When an In₀.₂₅Al₀.₅₆₂₅Ga₀.₁₈₇₅N/GaN heterostructure grown on GaN(0001) is calculated with HSE06 with spin–orbit coupling, the calculated band gap E_g of In₀.₂₅Al₀.₅₆₂₅Ga₀.₁₈₇₅N is 3.202 eV and the calculated band gap E_g of GaN is 3.223 eV.